DFT results

crystal & symmetry & system & functional & remark & result & measured \\
\hline
Ba$_{2}$MgO$_{3}$ & C2/c & - & DFT-r2SCAN & without LO-TO splitting & highest-frequency Γ mode without LO–TO splitting 667 cm^-1 & - \\
Na3LiBe2H8 & P-3m1 & - & DFT-r2SCAN & - & EFG tensor eigenvalue V$_{zz}$ for Li -0.025 ×10²¹ V/m²; Li quadrupolar asymmetry parameter η$_{Q}$ 0.00; magnitude of the Li quadrupole coupling constant 0.024 MHz; highest-frequency Li NQR line 0.012 MHz; EFG tensor eigenvalue V$_{zz}$ for Be -0.28 ×10²¹ V/m²; Be quadrupolar asymmetry parameter η$_{Q}$ 0.00 & - \\
BaCaTi$_{2}$O$_{6}$ & Amm2 & evaluated at temperature T = 300 K & DFT-r2SCAN & - & ω at 50% κ$_{ph}$ accumulation 77 cm^-1; ω at 90% κ$_{ph}$ accumulation 362 cm^-1 & - \\
Ti$_{3}$Fe$_{5}$P$_{4}$ & Pm & - & DFT-r2SCAN & - & logarithmic volume derivative of the magnetic moment 3.21; bulk modulus (K) 170 GPa & - \\
Ni$_{2}$CoS$_{6}$ & C2/m & - & r²SCAN+rVV10 & - & 3d orbital population per Ni atom (occupied states) 8.4; nickel 3d band centre (filled states only, Fermi level at zero) -3.01 eV; 3d orbital population per Co atom (occupied states) 7.6; cobalt 3d band centre (filled states only, Fermi level at zero) -1.85 eV; 3p orbital population per S atom (occupied states) 4.4; sulfur 3p band centre (filled states only, Fermi level at zero) -3.59 eV & - \\
K$_{3}$Li$_{2}$HgF$_{9}$ & P$\bar{3}$m1 & - & r²SCAN shifted to the HSE06 gap & - & calculated absorption onset energy minus bandgap 0.12 eV; direct optical absorption onset E$_{onset}$ at 10 μm⁻¹ 1.78 eV; direct absorption coefficient at 589 nm 27 per μm; ideal solar cell efficiency for a 0.5 μm thick absorber with direct absorption only 29.2 % & - \\
Ti$_{3}$O$_{5}$(OH)$_{2}$ (protonated trititanate) & C2/m & - & r²SCAN+rVV10 & - & 3d orbital population per Ti atom (occupied states) 2.0; occupied Ti 3d band centre relative to the VBM -2.81 eV; 2p orbital population per O atom (occupied states) 4.9; occupied O 2p band centre relative to the VBM -2.14 eV; 1s orbital population per H atom (occupied states) 0.3; occupied H 1s band centre relative to the VBM -5.77 eV & - \\
α-dibismuth tritelluride & - & uniaxial strain ∥ [11$\bar{2}$0]: +3% & r²SCAN+D3(BJ) & - & energy difference ΔE with respect to the unstrained lattice 4.711 meV atom⁻¹; uniaxial stress (tension positive) 1.429 GPa & - \\
Pd$_{13}$S$_{3}$ & Fd$\bar{3}$m & - & DFT-r2SCAN & - & free-carrier plasma frequency 2.65 eV; r.m.s. Fermi speed 2.42 ×10⁵ m/s; ρλ 18.7 ×10⁻¹⁶ Ω m² & - \\
MgCN$_{2}$ (magnesium carbodiimide) & P6$_{3}$/mmc & - & DFT (LDA) & doubtful: it includes the strain energy of another functional's geometry & heat of formation -0.81 eV per atom & MgCN2 (R-3m): formation enthalpy -61 kcal/mol (298 K) \\
Ag$_{2}$InGaTe$_{4}$ & I$\bar{4}$2m & (100) facet, t$_{film}$ = 9.4 Å & WC & doubtful: it includes the strain energy of another functional's geometry & E$_{surf}$ 0.52 J/m^2 & - \\
Na$_{3}$CeEr$_{2}$S$_{6}$ & C2/m & - & DFT-r2SCAN & - & Er–S nearest-neighbor distance 2.73 Å; Ce–S nearest-neighbor distance 2.84 Å; Na–S nearest-neighbor distance 2.86 Å & - \\
YbPd$_{5}$ & P6/mmm & - & SevenNet-0 (machine-learned potential) & - & elastic modulus C$_{44}$ 36.96 GPa; max. Γ phonon freq. (computed cell) 269.7 cm^-1; Poisson's ratio (Hill) 0.346; aggregate compressional wave velocity V$_{P}$ 4.092 km s⁻¹; S-wave velocity of the polycrystalline material 1.983 km s⁻¹; Debye characteristic temperature from elastic data 252.1 K & - \\
Ta$_{2}$NbCN$_{2}$ & Pm & - & PET-OMat-S (machine-learned potential) & - & compression modulus 284 GPa & - \\
MgRh$_{6}$Sb$_{4}$ & P$\bar{6}$m2 & - & DFT-r2SCAN & - & Rh 4d contribution to N(E$_{F}$) in states per eV per Rh atom 0.58; Sb 5s contribution to N(E$_{F}$) in states per eV per Sb atom 0.046; Sb 5p contribution to N(E$_{F}$) in states per eV per Sb atom 0.31 & - \\
AgCuF$_{6}$ & P312 & - & DFT-r2SCAN & - & highest phonon frequency ω$_{max}$ 551 cm^-1; frequency of the uppermost LO branch as q → 0 551 cm^-1; mean phonon frequency 284 cm^-1; first-moment Debye temperature 545 K; ZPVE 52.9 meV atom⁻¹ & - \\
V$_{2}$IrGa & Immm & - & r²SCAN + spin-orbit coupling & - & μ$_{orb}$ of V (spins ∥ a) -0.005 μ_B; μ$_{orb}$ of Ir (spins ∥ a) 0.022 μ_B; V orbital moment for magnetization along the b axis -0.006 μ_B & - \\
1T-hafnium(IV) sulfide & - & (0001) facet, terminated by S over Hf, from the bulk band edges & r²SCAN+rVV10 & - & surface EA 5.19 eV & - \\
YSc$_{2}$Te$_{4}$ & - & (001) slab, slab thickness of about 13 Å, indexed in the ordered cell, Te atoms nearest the surface replaced with S & DFT-HSE06 & - & calculated VBM–CBM gap 0.00 eV & - \\
Na$_{2}$MnSe$_{2}$ & Ibam & - & r²SCAN+rVV10 & - & E$_{hull}$ 0.0 meV atom⁻¹; E$_{coh}$ 3.40 eV per atom; ρ 3.66 g/cc & - \\
AuOF & R$\bar{3}$ & - & DFT-r2SCAN & - & cell volume per atom 17.8 A^3/atom & - \\
awaruite (Ni$_{3}$Fe) & - & +4.5% biaxial strain in (111), no Poisson relaxation & PBEsol+DMFT & - & maximum dynamically screened moment of a d shell in the paramagnetic state 2.688 μ_B; largest instantaneous d-shell moment m$_{inst}$ 2.860 μ_B & - \\
MgCdZnO3 & P3m1 & - & DFT-PBEsol & - & lowest optical phonon frequency at Γ (imaginary shown as negative) 46.60 cm^-1; average κ$_{L}$ at 300 K 15.44 W/(m·K); phonon thermal conductivity κ$_{ph}$ in the plane normal to c at 300 K 19.24 W/(m·K); c-axis component of the lattice thermal conductivity tensor at 300 K 7.844 W/(m·K); mean phonon thermal conductivity κ$_{ph}$ at 300 K, excluding phonon-isotope scattering 16.38 W/(m·K) & - \\
BaCuCmTe$_{3}$ & Cmcm & - & r²SCAN+rVV10 & - & EFG tensor eigenvalue V$_{zz}$ for Ba -2.76 ×10²¹ V/m²; Ba quadrupolar asymmetry parameter η$_{Q}$ 0.64; magnitude of the Ba quadrupole coupling constant 15.8 MHz; highest-frequency Ba NQR line 8.42 MHz; EFG tensor eigenvalue V$_{zz}$ for Cu -0.81 ×10²¹ V/m²; Cu quadrupolar asymmetry parameter η$_{Q}$ 0.60 & - \\
Ca$_{2}$Ag$_{4}$Zn$_{3}$Al & P$\bar{4}$m2 & - & DFT-r2SCAN & - & spectral reflectance R(λ) at 450 nm 76 %; spectral reflectance R(λ) at 550 nm 82 %; spectral reflectance R(λ) at 633 nm 84 %; spectral reflectance R(λ) at 650 nm 84 % & - \\
LaAg$_{5}$In$_{2}$ & R$\bar{3}$m & - & DFT-r2SCAN & - & cell volume per atom 21.4 A^3/atom & - \\
LiTaIrAl & F$\bar{4}$3m & - & PET-MAD-S 1.6 (machine-learned potential) & - & lowest optical phonon frequency at Γ (imaginary shown as negative) 170.9 cm^-1 & - \\
Na$_{4}$(AsO$_{4}$)(OH) & Pnma & - & DFT-r2SCAN & - & average Bader volume of Na 8.4 Å^3; average Bader volume of H 3.4 Å^3; average Bader volume of As 8.0 Å^3; average Bader volume of O 18.1 Å^3 & - \\
NaGdGeO$_{4}$ & Pnma & - & r²SCAN+rVV10 & - & cell volume per atom 14.1 A^3/atom & - \\
TiPt$_{3}$ & I4/mmm & - & DFT-r2SCAN & - & lowest optical phonon frequency at Γ (imaginary shown as negative) 101.3 cm^-1 & - \\
Sr(ClO$_{2}$)$_{2}$ (strontium chlorite) & Ccce & - & r²SCAN+rVV10 & - & a-axis electron effective mass 0.64 m_0; effective mass of electrons along the crystallographic c axis 0.64 m_0; effective electron mass in the b direction 1.0 m_0 & - \\
tetragonal palladium monosulfide & - & palladium vacancy, 4j site at (0.47, 0.26, 0) & r²SCAN with HSE06 band edges & - & transition level ε(+2/0) measured from the VBM 0.37 eV; transition level ε(+2/0) measured down from the CBM 0.48 eV & - \\